Calculated properties

AuRhCa₄ (P4/mmm) by DFT-r2SCAN -> unit cell volume (Z = 1) 172.7 Å³
V6PtZn (Pm-3) by MS-PBEl -> unit cell volume 108.0 Å³, number of formula units Z 1
MnAsF₂ (Pm) by r²SCAN+U+rVV10 -> unit cell volume (8 atoms) 146.9 Å³
ordered Ta₀.₅Nb₀.₅Se₄ (P422) by DFT-PBE -> unit cell volume (10 atoms) 234.7 Å³
PtPN₃ (Amm2) by DFT-PBEsol -> unit cell volume (10 atoms) 152.9 Å³
Cr₄GaCuSe₈ (F4̄3m) by DFT-r2SCAN -> unit cell volume (56 atoms) 1156 Å³
K2ThSnSeS3 (Pm) by PET-MAD-S 1.6+D3(BJ) (machine-learned potential) -> unit cell volume (Z = 1) 226.3 Å³
GaAlP₂ (Cm) by GFN1-xTB (tight binding) -> unit cell volume 526.0 Å³, number of formula units Z 6
Ta₂BaCsO₆F (P4/mmm) by DFT-HSE06 -> unit cell volume 180.0 Å³, number of atoms in the cell 11
ZnY₂BaO₅ (Pnma) by PBE+D3 -> unit cell volume 497.5 Å³, number of formula units Z 4
CaO₂ (Cmcm) by DFT-PBEsol -> unit cell volume 166.8 Å³, number of atoms in the cell 12
ZrTh₂O₆ (P3̄m1) by DFT-r2SCAN -> unit cell volume (9 atoms) 121.0 Å³, volume per atom 13.44 Å³
Co₄AuSc (F4̄3m) by DFT-HSE06 -> unit cell volume (24 atoms) 339.8 Å³
Zn3MnSe4 (P-43m) by DFT-r2SCAN -> unit cell volume 187.1 Å³, number of atoms in the cell 8
hexagonal NbB₂ by DFT-r2SCAN -> unit cell volume (3 atoms) 27.72 Å³
CsTlZrTe2Se (P21/c) by DFT-r2SCAN -> unit cell volume 904.6 Å³, number of atoms in the cell 24
CoAu4Cu3 (Pmmm) by PET-OMat-S (machine-learned potential) -> unit cell volume (Z = 1) 118.7 Å³
Cr₂KCs₃Br₉ (P3̄m1) by r²SCAN+U+rVV10 -> unit cell volume (Z = 1) 493.2 Å³
Al₈WTaTi₂ (Imm2) by DFT-PBEsol -> unit cell volume 370.5 Å³, number of formula units Z 2
SrLaZnTl (Cmcm) by DFT-r2SCAN -> unit cell volume 517.1 Å³, number of formula units Z 4
CsHS (R3m) by DFT (LDA) -> unit cell volume (hexagonal axes) 251.1 Å³, number of formula units Z 3, volume per atom 27.90 Å³
AuCa₃ (Cmcm) by DFT-r2SCAN -> unit cell volume 528.2 Å³, number of atoms in the cell 16
Sb₆S₂Se₃Te₄ (Cm) by PBE+D3(BJ) -> unit cell volume 833.6 Å³, number of formula units Z 2
Rh₃As₂ (P4̄m2) by optPBE-vdW -> unit cell volume 80.24 Å³, number of atoms in the cell 5